{"compound": "SiH3Cl", "space_group": "Cmc21", "method": "HSE06+D3", "net magnetic moment [μB/formula unit]": 0.00}